First-principles data

According to r²SCAN shifted to the HSE06 gap, InMo4Se8 (F-43m) has a direct contribution to the absorption coefficient at 589 nm of 9.6 per μm and a photovoltaic efficiency limit of a 0.5 μm film from direct optical transitions of 22.1 %.
At the r²SCAN shifted to the HSE06 gap level, ZrNiIrAl (F-43m) shows a direct contribution to the absorption coefficient at 589 nm of 100 per μm and a photovoltaic efficiency limit of a 0.5 μm film from direct optical transitions of 26.3 %.
According to r²SCAN+rVV10 shifted to the HSE06 gap, Cl6K2Ta (Fm-3m, cubic) has a direct contribution to the absorption coefficient at 589 nm of 0.00 per μm and a photovoltaic efficiency limit of a 0.5 μm film from direct optical transitions of 9.6 %.
At the r²SCAN shifted to the HSE06 gap level, AgAlCr4Se8 (F-43m, cubic) shows a direct contribution to the absorption coefficient at 589 nm of 17 per μm and a photovoltaic efficiency limit of a 0.5 μm film from direct optical transitions of 23.5 %.